DFT results

Task: estimate the derived from AMSET without the carriers' screening of phonons (r2SCAN's bands fitted to HSE06's, with spin-orbit coupling), and from the phonons' Boltzmann equation (r2SCAN+rVV10) result for Sr3BiN in P63/mmc (temperature: 600, bands: hse06, carriers: holes, doping: 19).
Answer: peak p-type ZT at 600 K with the lattice thermal conductivity scaled from 300 K 0.31